Ga<sub>2</sub>BAs<sub>3</sub>O<sub>12</sub> in P6<sub>3</sub>/m, #176 by r2SCAN -> unit cell volume 434.9 Å³, number of formula units Z 2
Np<sub>2</sub>RbO<sub>6</sub> in P2<sub>1</sub>/m, #11 by r2SCAN -> cell volume V (Z = 2) 312.7 Å³
ZnO by LDA -> unit cell volume (Z = 2) 45.40 Å³
FeSi-type ReSi by vdW-DF3-opt2 -> unit cell volume 109.7 Å³, number of formula units Z 4
Nb<sub>5</sub>Ta<sub>5</sub>Ti<sub>2</sub> in C2/m, #12 by r2SCAN -> unit cell volume (24 atoms) 429.6 Å³
CuZn2AlTe4 in I-4 by r2SCAN -> unit cell volume 447.4 Å³, number of formula units Z 2, volume per atom 27.96 Å³
Ni<sub>4</sub>LaC in P6/mmm, #191 by r2SCAN -> cell volume (12 atoms) 152.2 Å³
Rb<sub>2</sub>Ge<sub>2</sub>Se<sub>5</sub> in P2<sub>1</sub>/c, #14 by HSE06 -> cell volume 2626 Å³, number of atoms in the cell 72, volume per atom 36.47 Å³
AlIn<sub>4</sub>As<sub>2</sub>NSb<sub>2</sub> in Cm, #8 by r2SCAN -> volume of the unit cell 520.1 Å³, number of atoms in the cell 20
brookite TiO<sub>2</sub> in Pbca, #61 by Buckingham (force field) -> volume of the unit cell 253.6 Å³, number of formula units Z 8
CoPd<sub>2</sub>F<sub>6</sub> in P4<sub>2</sub>/mnm, #136 by PBE+U -> unit-cell volume (Z = 2) 246.8 Å³, volume per atom 13.71 Å³
Al<sub>4</sub>InAs<sub>4</sub>Sb in Imm2, #44 by MACE-MPA-0 (machine-learned potential) -> unit cell volume 513.7 Å³, number of formula units Z 2, volume per atom 25.69 Å³
Ru<sub>2</sub>Pd<sub>2</sub>Ca<sub>2</sub>SiGe<sub>3</sub> in C2, #5 by PET-OMat-S (machine-learned potential) -> unit cell volume 365.1 Å³, number of formula units Z 2
AuNa<sub>3</sub>O<sub>3</sub> in P4<sub>2</sub>/mnm, #136 by PBEsol -> unit cell volume 399.9 Å³, number of formula units Z 4
Zn<sub>2</sub>NH<sub>2</sub>F<sub>3</sub> in P2<sub>1</sub>, #4 by HSE06 -> volume of the conventional unit cell (Z = 2) 247.7 Å³, volume per atom 15.48 Å³
Ta2AgBr12 in P-1 by HSE06+D3(BJ) -> unit cell volume (Z = 1) 431.6 Å³